Crystal  Symmetry  Functional  Remark  Bulk/shear modulus ratio  Longitudinal sound velocity v_L [km s⁻¹]  Shear wave velocity [km s⁻¹]  Mean sound velocity v_m [km s⁻¹]  Debye characteristic temperature [K]  κ_L,min [W/m·K]
Pd3PtAl4  R3  r²SCAN  metallic, and in good metals electrons carry most of the heat  2.25  5.59  2.95  3.30  404  1.1
Ti6CrIr5  Cmmm  r²SCAN  metallic, and in good metals electrons carry most of the heat  2.58  5.38  2.72  3.05  372  1.0
Y6GeAs2Se3  C2/m, no. 12  r²SCAN  metallic, and in good metals electrons carry most of the heat  1.49  5.15  3.06  3.39  347  0.74
Ni6Ga2B  Fm-3m  r²SCAN  metallic, and in good metals electrons carry most of the heat  3.48  5.69  2.59  2.92  394  1.2
CaAg2Au2  I4/mmm  r²SCAN  metallic, and in good metals electrons carry most of the heat  4.82  3.18  1.28  1.45  156  0.42
AcMgAgP2  P3m1, no. 156  r²SCAN  -  1.69  4.64  2.67  2.96  308  0.68
La2YSc  C2/m, no. 12  r²SCAN  metallic, and in good metals electrons carry most of the heat  1.56  3.40  2.00  2.22  207  0.41
Mn2NiPd6  Fmmm, no. 69  r²SCAN  metallic, and in good metals electrons carry most of the heat  2.78  4.77  2.35  2.64  324  0.89
TmRu2Si2  I4/mmm, no. 139  r²SCAN  metallic, and in good metals electrons carry most of the heat  1.99  5.68  3.12  3.48  409  1.0
Hf3Ni2CuZn3  P-62m, no. 189  r²SCAN  metallic, and in good metals electrons carry most of the heat  2.29  4.60  2.42  2.70  325  0.86
MnCr3Se8  R-3m, no. 166  r²SCAN+rVV10  metallic, and in good metals electrons carry most of the heat  2.77  3.38  1.67  1.87  202  0.49
BiIr2O6  P-31m, no. 162  r²SCAN  -  2.48  4.76  2.44  2.73  347  0.98
BaGaAl  P-6m2, no. 187  r²SCAN  metallic, and in good metals electrons carry most of the heat  1.42  4.23  2.55  2.82  270  0.54
CuCrO4  C2/c  r²SCAN  -  1.15  3.22  2.05  2.25  275  0.68
ScHfPtZn  F-43m  r²SCAN  metallic, and in good metals electrons carry most of the heat  3.22  4.15  1.95  2.19  249  0.65
Pr3Si2  P4/mbm  r²SCAN  metallic, and in good metals electrons carry most of the heat  1.70  4.46  2.56  2.85  282  0.59